Simulation summary

According to r2SCAN meta-GGA, W16Zr8O63Te (#146) has a unit-cell volume (hexagonal axes, 264 atoms) of 4697 Å³.
At the r2SCAN meta-GGA level, AlBiO4 (#109) shows a unit-cell volume of 269.8 Å³ and a number of atoms in the cell of 24.
At the r2SCAN meta-GGA level, AlBe4Pt (#166) shows a unit-cell volume (hexagonal axes) of 357.1 Å³, a number of atoms in the cell of 36 and a volume per atom of 9.920 Å³.
According to PBE+D3(BJ), Ga4Te2SeS (#156) has a unit-cell volume of 212.1 Å³ and a number of atoms in the cell of 8.
At the rev-vdW-DF2 level, SiNCl (#29) shows a unit-cell volume (12 atoms) of 211.8 Å³.
At the r²SCAN+rVV10 level, Cu3Tl2O4 (#65) shows a unit-cell volume (18 atoms) of 292.7 Å³.
At the DFT (PBEsol) level, antiperovskite Sc3InB (Pm-3m) shows a unit-cell volume (5 atoms) of 99.71 Å³ and a volume per atom of 19.94 Å³.
According to CHGNet 0.3.0 (machine-learned potential), orthorhombic BaCl2 (Pnma) has a unit-cell volume (Z = 4) of 365.2 Å³.
According to DFT-LDA, CsNaI2 (P4/mmm) has a unit-cell volume (4 atoms) of 177.3 Å³ and a volume per atom of 44.31 Å³.
At the DFT-LDA level, PtGe (platinum monogermanide) (#198) shows a unit-cell volume (8 atoms) of 126.6 Å³ and a volume per atom of 15.83 Å³.
According to GFN1-xTB (tight binding), NbMoS2Se2 (#156) has a unit-cell volume of 105.9 Å³ and a number of formula units Z of 1.
According to DFT (PBEsol), GaLuC (#11) has a unit-cell volume of 87.86 Å³, a number of formula units Z of 2 and a volume per atom of 14.64 Å³.
At the SCAN level, Zr3SiO8 (#166) shows a unit-cell volume (hexagonal axes, 36 atoms) of 374.2 Å³.
At the PBE+D3 level, ZnCa2Si2O7 (#113) shows a unit-cell volume of 306.7 Å³ and a number of formula units Z of 2.
At the r²SCAN+rVV10 level, Ga2Ag (#123) shows a unit-cell volume of 52.92 Å³, a number of formula units Z of 1 and a volume per atom of 17.64 Å³.
According to r2SCAN meta-GGA, GaPd4Sc2Y (#166) has a unit-cell volume (hexagonal axes, 24 atoms) of 434.6 Å³.
According to DFT (PBEsol), CuPd3Pt2 (#123) has a unit-cell volume of 85.01 Å³, a number of atoms in the cell of 6 and a volume per atom of 14.17 Å³.
At the r²SCAN+rVV10 level, Pa2GeSe (#141) shows a unit-cell volume of 384.8 Å³ and a number of atoms in the cell of 16.
According to HSE06 hybrid DFT, Al3Cr (#139) has a unit-cell volume of 122.1 Å³ and a number of atoms in the cell of 8.
According to PBE+D3(BJ), In2STe2 (R3m) has a unit-cell volume (hexagonal axes, 15 atoms) of 406.3 Å³.
At the N12 level, Nb6V (C2/m) shows a unit-cell volume (14 atoms) of 239.4 Å³ and a volume per atom of 17.10 Å³.
According to r²SCAN+rVV10, TlBr (R-3) has a unit-cell volume (hexagonal axes, Z = 24) of 1649 Å³.
At the PET-OMat-S (machine-learned potential) level, Ga2Ru4ScHf5 (#139) shows a unit-cell volume of 419.5 Å³, a number of atoms in the cell of 24 and a volume per atom of 17.48 Å³.
According to DFT (PBE), ScGaN2 (P-3m1) has a unit-cell volume of 128.0 Å³ and a number of formula units Z of 3.